Simulation summary

crystal  space group  functional  unit cell volume [Å³]  number of formula units Z
monoclinic Cs2 Sn1 Te4 Zn2  C2/m  PET-OMAD-S (machine-learned potential)  623.4  2